Simulation summary

orthorhombic Ra4TeSe3 (space group No. 47) / r2SCAN+rVV10 / energy above the hull (EAH) 18 meV atom⁻¹ / cohesive energy (E_coh) 4.33 eV/atom / density ρ 6.38 g/cm3 / energy of formation including the spin-orbit interaction -2.169 eV/atom
monoclinic sodium silver gold chloride (NaAg2AuCl8) (space group No. 10) / r2SCAN+rVV10 / energy above the hull (EAH) 32 meV atom⁻¹ / cohesive energy (E_coh) 2.60 eV/atom / density ρ 3.93 g/cm3 / energy of formation including the spin-orbit interaction -0.794 eV/atom
triclinic C5H10N2O7P2 (space group No. 2) / r2SCAN+rVV10 / energy above the hull (EAH) 211 meV atom⁻¹ / cohesive energy (E_coh) 4.64 eV/atom / density ρ 1.95 g/cm3
monoclinic potassium thallium plutonium sulfide (K3TlPu2S6) (space group No. 12) / r2SCAN+rVV10 / energy above the hull (EAH) 14 meV atom⁻¹ / cohesive energy (E_coh) 4.16 eV/atom / density ρ 5.11 g/cm3 / energy of formation including the spin-orbit interaction -1.581 eV/atom
monoclinic SmDyNBrCl2 (space group No. 12) / r2SCAN+rVV10 (remark: 4f levels left out) / energy above the hull (EAH) 0.0 meV atom⁻¹ / density ρ 5.63 g/cm3
rhombohedral BiFe(BO3)2 (space group No. 148) / r2SCAN+U / energy above the hull (EAH) 11 meV atom⁻¹ / density ρ 5.85 g/cm3 / energy of formation including the spin-orbit interaction -2.079 eV/atom
monoclinic KSn(CO3)(PO4) (space group No. 4) / r²SCAN / energy above the hull (EAH) 15 meV atom⁻¹ / cohesive energy (E_coh) 5.19 eV/atom / density ρ 3.33 g/cm3 / energy of formation including the spin-orbit interaction -2.010 eV/atom
Zn2Sn2SbAs3 (space group C2) / r2SCAN+rVV10 / energy above the hull (EAH) 14 meV atom⁻¹ / cohesive energy (E_coh) 2.98 eV/atom / density ρ 5.62 g/cm3 / energy of formation including the spin-orbit interaction -0.192 eV/atom
monoclinic Sn2TeS3 (space group No. 12) / r2SCAN+rVV10 / energy above the hull (EAH) 40 meV atom⁻¹ / cohesive energy (E_coh) 3.51 eV/atom / density ρ 4.97 g/cm3 / energy of formation including the spin-orbit interaction -0.395 eV/atom
monoclinic Li5V(PO4)2F2 (space group No. 14) / r2SCAN+U / energy above the hull (EAH) 5 meV atom⁻¹ / density ρ 2.94 g/cm3
triclinic C6H6Cl2HgN2O (space group No. 2) / r2SCAN+rVV10 / energy above the hull (EAH) 329 meV atom⁻¹ / cohesive energy (E_coh) 4.41 eV/atom / density ρ 3.05 g/cm3 / energy of formation including the spin-orbit interaction -0.183 eV/atom
(H3O)2SO4·6H2O (space group Cc) / r2SCAN+rVV10 / energy above the hull (EAH) 1 meV atom⁻¹ / cohesive energy (E_coh) 3.68 eV/atom / density ρ 1.46 g/cm3